First-principles data

According to r2SCAN, monoclinic Y(CH₃ON)₂(HCO₂)₃ in #5 has an electron mass parallel to the b-axis of 3.4 m0, a me* at 4° from c of 18 m0 and an electron effective mass at 4° from the normal to the bc plane of 26 m0.

At the r²SCAN+rVV10 level, orthorhombic cesium zinc neptunium telluride CsZnNpTe₃ in #63 shows an effective mass of electrons along the crystallographic a axis of 0.17 m0, an electron effective mass along c of 1.1 m0 and an electron mass parallel to the b-axis of 4.1 m0.

At the r2SCAN level, monoclinic IO₈P₂U in #12 shows an effective mass of electrons along the crystallographic a axis of 2.1 m0 and an electron mass parallel to the b-axis of 5.8 m0.

According to r²SCAN+rVV10, monoclinic zinc indium chloride ZnIn₂Cl₈ in #12 has an electron mass parallel to the b-axis of 0.42 m0, a me* at 9° from c of 0.50 m0 and an electron effective mass at 9° from the normal to the bc plane of 0.53 m0.

According to r2SCAN, icosahedral boron arsenide (B₆As) has an in-plane electron effective mass m*ab of 0.48 m0 and an electron effective mass along c of 0.22 m0.

According to r²SCAN+rVV10, monoclinic sodium strontium cerium sulfide NaSr₂CeS₄ in #10 has a me* along [101] of 0.40 m0, an electron mass parallel to the b-axis of 0.45 m0 and a me* along [10−1] of 3.2 m0.

At the r²SCAN+rVV10 level, monoclinic C₇H₇N₃O in #14 shows an effective mass of electrons along the crystallographic a axis of 2.9 m0, an electron mass parallel to the b-axis of 30 m0 and a conduction-band effective mass normal to the (001) plane of 38 m0.

According to r2SCAN, monoclinic AlCuSeTe in #9 has a me* at 6° from c of 0.14 m0, an electron mass parallel to the b-axis of 0.16 m0 and an electron effective mass at 6° from the normal to the bc plane of 0.16 m0.

According to r2SCAN, orthorhombic GeMgN₄Sr₃ in #52 has an electron mass parallel to the b-axis of 0.29 m0, an electron effective mass along c of 0.30 m0 and an effective mass of electrons along the crystallographic a axis of 0.36 m0.

According to r²SCAN+rVV10, orthorhombic Br₃ClPdTl₂ in #38 has an electron mass parallel to the b-axis of 0.50 m0, an electron effective mass along c of 0.57 m0 and an effective mass of electrons along the crystallographic a axis of 3.2 m0.

According to r2SCAN, trigonal lithium thallium lead fluoride LiTlPbF₆ in #149 has an in-plane electron effective mass m*ab of 1.1 m0 and an electron effective mass along c of 0.86 m0.

At the r2SCAN level, monoclinic rubidium mercury fluoride RbHgF₄ in #15 shows an electron mass parallel to the b-axis of 20 m0.

At the r²SCAN+U+rVV10 level, triclinic thallium molybdenum bromide TlMoBr₆ in #2 shows an electron effective mass me* at 28° to [1−10] of 0.77 m0, an electron effective mass me* at 18° to [110] of 1.2 m0 and an electron effective mass me* at 5° to [10−1] of 1.2 m0.

According to r²SCAN+U, La2ZnMnO6 in C2/m has a me* (23° from [100]) of 1.1 m0, an effective electron mass at 23° to the ab-plane normal of 1.1 m0 and an electron mass parallel to the b-axis of 1.2 m0.

According to r2SCAN, trigonal KO₈P₃ in #147 has an in-plane electron effective mass m*ab of 0.66 m0 and an electron effective mass along c of 0.60 m0.

At the r²SCAN+rVV10 level, monoclinic cesium indium oxide Cs₈In₂O₇ in #14 shows a me* (2° from [100]) of 0.41 m0 and an effective mass of electrons in the plane perpendicular to that direction of 0.38 m0.

According to r²SCAN+rVV10, monoclinic sodium lead lanthanum selenide NaPb₂LaSe₄ in #10 has an electron mass parallel to the b-axis of 0.24 m0, an electron effective mass at 20° from the normal to the bc plane of 0.63 m0 and a me* at 20° from c of 4.0 m0.

According to r2SCAN, monoclinic BaCsHO₄Si in #4 has an electron mass parallel to the b-axis of 0.49 m0, a me* along [10−1] of 0.49 m0 and an electron effective mass me* at 6° to [101] of 0.56 m0.

According to r2SCAN, La2Ag2As3 in C2/m has an effective electron mass at 6° to the ab-plane normal of 0.14 m0, an electron mass parallel to the b-axis of 0.63 m0 and a me* (6° from [100]) of 1.2 m0.

At the r²SCAN+U level, rhombohedral gadolinium chromium fluoride GdCrF₆ in #148 shows an in-plane electron effective mass m*ab of 12 m0 and an electron effective mass along c of 7.8 m0.

At the r2SCAN level, orthorhombic scandium zirconium fluoride Sc₂ZrF₁₁ in #72 shows an electron mass parallel to the b-axis of 48 m0.

According to r²SCAN+U, magnetoplumbite-type strontium hexaferrite has an in-plane electron effective mass m*ab of 4.0 m0 and an electron effective mass along c of 5.2 m0.

At the r2SCAN level, orthorhombic F₃ORu in #19 shows an electron effective mass along c of 6.1 m0, an electron mass parallel to the b-axis of 11 m0 and an effective mass of electrons along the crystallographic a axis of 13 m0.

According to r²SCAN+U, monoclinic barium manganese ruthenium oxide Ba₂MnRuO₆ in #12 has an electron mass parallel to the b-axis of 1.8 m0, an electron effective mass at 9° from the normal to the bc plane of 2.8 m0 and a me* at 9° from c of 7.3 m0.

At the r2SCAN level, monoclinic Cs₂H₂O₇P₂ in #15 shows an electron mass parallel to the b-axis of 0.47 m0, an effective electron mass at 8° to the ab-plane normal of 0.48 m0 and a me* (8° from [100]) of 0.49 m0.

At the r²SCAN+rVV10 level, orthorhombic LiPRb₂S₄ in #70 shows an effective mass of electrons along the crystallographic a axis of 1.6 m0, an electron effective mass along c of 3.2 m0 and an electron mass parallel to the b-axis of 9.3 m0.

At the r²SCAN+rVV10 level, triclinic H₈Mo₄N₂O₁₃ shows a conduction-band effective mass at 10° to the b direction of 6.3 m0 and an electron effective mass me* at 21° to [011] of 19 m0.

According to r2SCAN, tetragonal hafnium platinum bismuth antimonide Hf₃Pt₄Bi₂Sb₂ in #121 has an in-plane electron effective mass m*ab of 0.18 m0 and an electron effective mass along c of 1.4 m0.

According to r²SCAN+rVV10, Cs5(AsO4)F2 in Amm2 has an electron effective mass along c of 0.51 m0, an electron mass parallel to the b-axis of 0.54 m0 and an effective mass of electrons along the crystallographic a axis of 0.55 m0.

According to r²SCAN+rVV10, rhombohedral ClHINp in #160 has an in-plane electron effective mass m*ab of 14 m0 and an electron effective mass along c of 31 m0.

According to r2SCAN, K2TiSi3O9·H2O in P212121 has an electron effective mass along c of 6.0 m0 and an electron mass parallel to the b-axis of 41 m0.

At the r2SCAN level, Ta3O7F in Cmmm shows an electron effective mass along c of 0.41 m0, an electron mass parallel to the b-axis of 0.74 m0 and an effective mass of electrons along the crystallographic a axis of 0.96 m0.